Simulation summary

## Fe15Co [Pm-3m, no. 221]
r2SCAN results
remark: without LO-TO splitting
highest Γ-point phonon frequency: 307 cm^-1